Crystal & Space group & Case & Functional & Remark & Result \\
\hline
ZnIn$_{4}$P$_{4}$S & R3m & - & r2SCAN+SOC & The undoped crystal's own electrons and holes change the coefficient by 10 μV/K or more up to 10¹⁸ per cm³ at 900 K, and the second set's often at heavier doping and lower temperature too. Those values hang on the gap, and on giving electrons and holes the same relaxation time. r2SCAN usually makes a gap too narrow. HSE06 gives these bands a gap of 1.36 eV & undoped conductivity over relaxation time (600 K) 0.00025 ×10¹⁸ per Ω m s; undoped conductivity over relaxation time (900 K) 0.010 ×10¹⁸ per Ω m s \\
glassy As$_{42}$Se$_{58}$ & - & - & r2SCAN with HSE06's shift & a learned potential made the glass; this method failed a lab check: Tauc gap, between like materials & calculated Tauc gap 1.601 eV \\
RbNaPuBr$_{6}$ & P$\bar{3}$1c & - & r2SCAN+U & - & sizes of spin moments (with spin-orbit coupling, Pu) 3.82 μB; net spin moment (with spin-orbit coupling) 3.87 μB per formula unit \\
Si$_{2}$H$_{2}$Cl$_{4}$ & P2$_{1}$/c & - & HSE06+D3 & - & density 1.649 g/cm³; mean distance to the nearest neighbour 1.758 Å; lattice constant a 7.261 Å; lattice constant b 6.742 Å; lattice constant c 8.543 Å; β of the conventional cell 105.7 ° \\
W$_{2}$Se$_{3}$S & P$\bar{6}$m2 & 300 K & r2SCAN+rVV10 & - & cubic forces at classical thermal displacements percent of harmonic 12; four phonon percent of heat carrying phonons scattering 3; tunnelling percent of conductivity 0.00 \\
Ag$_{2}$AlBO$_{4}$ & I$\bar{4}$ & - & DFT (r2SCAN) & - & isochoric specific heat at 298 K 0.436 J/(g K) \\
Hf4CN & P-3m1 & (01-13) surface & DFT (r2SCAN) & - & surface energy 1.93 J/m2 \\
P63/mmc Hf(0001) on P-3m1 HfS2(0001) & - & - & r2SCAN+rVV10 with HSE06 band edges & this method failed a lab check: a barrier's change between two metals on one substrate & electron barrier 0.22 eV; hole barrier 1.63 eV \\